1. ZrSnPt2Se8 (P1): DFT (LDA) (remark: doubtful: it includes the strain energy of another functional's geometry) ΔE relative to the P2/m configuration -19.57 meV/atom